DFT results

Zr2Ba2O5 [P4/mmm] by SevenNet-0 (machine-learned potential) → volume of the conventional unit cell (9 atoms) 152.6 Å³, volume per atom 16.96 Å³
RuW2Ta2 [I4/mmm] by optB86b-vdW → volume of the conventional unit cell 162.2 Å³, number of atoms in the cell 10
ZnCu2IrSc4 [R-3m] by MACE-MPA-0 (machine-learned potential) → volume of the conventional unit cell (hexagonal axes, Z = 3) 420.7 Å³
CuMoO4 [P2/c] by PBEsol → volume of the conventional unit cell (12 atoms) 126.3 Å³
cadmium carbodiimide [R-3m] by r2SCAN → volume of the conventional unit cell (hexagonal axes, Z = 3) 159.7 Å³, volume per atom 13.31 Å³
praseodymium orthoaluminate [R-3c] by PBE0 → volume of the conventional unit cell (hexagonal axes, Z = 6) 320.7 Å³
zinc indium selenide [Aem2] by MACE-MPA-0 (machine-learned potential) → volume of the conventional unit cell (Z = 4) 799.0 Å³
Ga2CoRu [C2/m] by SevenNet-l3i5 (machine-learned potential) → volume of the conventional unit cell 105.1 Å³, number of formula units Z 2
RbSiF5 [P-3m1] by r²SCAN+rVV10 → volume of the conventional unit cell (28 atoms) 443.0 Å³
AgAuAl2 [P-1] by HSE06 → volume of the conventional unit cell (16 atoms) 272.1 Å³
Co3PtSiS2 [R-3m] by PBEsol → volume of the conventional unit cell (hexagonal axes) 275.9 Å³, number of atoms in the cell 21, volume per atom 13.14 Å³
SnBi3 [R-3m] by PBEsol → volume of the conventional unit cell (hexagonal axes, 24 atoms) 764.6 Å³, volume per atom 31.86 Å³
InSbSe2 [R-3m] by PBEsol → volume of the conventional unit cell (hexagonal axes) 312.5 Å³, number of atoms in the cell 12, volume per atom 26.04 Å³
Rb5CuO2Te [P4/mmm] by HISS → volume of the conventional unit cell 293.1 Å³, number of formula units Z 1
MgSn2O5 [Cmcm] by HSE06 → volume of the conventional unit cell 413.4 Å³, number of atoms in the cell 32
TlY [R-3m] by optB88-vdW → volume of the conventional unit cell (hexagonal axes, Z = 3) 163.6 Å³, volume per atom 27.27 Å³
Sr2ZnNAs [P21/m] by PBEsol → volume of the conventional unit cell (10 atoms) 221.2 Å³
KRb3Sb2O5 [Cm] by r2SCAN → volume of the conventional unit cell (Z = 2) 513.5 Å³
SrCaZn2 [Pmc21] by r²SCAN+rVV10 → volume of the conventional unit cell 228.1 Å³, number of formula units Z 2
CaZnF4 [I41/a] by PET-MAD-S 1.6 (machine-learned potential) → volume of the conventional unit cell 304.4 Å³, number of atoms in the cell 24
SnHfSi4Ge6 [C222] by SevenNet-l3i5 (machine-learned potential) → volume of the conventional unit cell (Z = 2) 571.3 Å³, volume per atom 23.81 Å³
PdBi2O4 [I4mm] by r²SCAN+rVV10 → volume of the conventional unit cell (Z = 2) 219.0 Å³
Au2S3 [Fdd2] by vdW-DF-C09 → volume of the conventional unit cell 800.7 Å³, number of atoms in the cell 40
filled skutterudite Ru4CeP12 by PBE → volume of the conventional unit cell (34 atoms) 528.7 Å³
Ir6HfBaSi4 [P6/mmm] by PBEsol → volume of the conventional unit cell (Z = 1) 194.9 Å³, volume per atom 16.24 Å³
perovskite cadmium metatitanate [Pnma] by PET-OMat-S (machine-learned potential) → volume of the conventional unit cell 227.1 Å³, number of atoms in the cell 20
La2SSeH2 [P-3m1] by LDA → volume of the conventional unit cell 107.2 Å³, number of formula units Z 1, volume per atom 17.86 Å³
NaSi2N3 [Cmc21] by HSE06 → volume of the conventional unit cell 252.5 Å³, number of atoms in the cell 24
In2NiY6 [Immm] by r2SCAN → volume of the conventional unit cell 1005 Å³, number of atoms in the cell 36, volume per atom 27.93 Å³
silver monobromide [P63/mmc] by r2SCAN → volume of the conventional unit cell (4 atoms) 97.60 Å³
TiZrNbHfO8 [I-4] by PBE → volume of the conventional unit cell (Z = 2) 266.9 Å³
SnHgBi2F5 [P-1] by r2SCAN → volume of the conventional unit cell (18 atoms) 362.5 Å³